DFT results

Mg2CrIr5B2 (P4/mbm) by r²SCAN -> density of states at the Fermi level 0.20 per eV per atom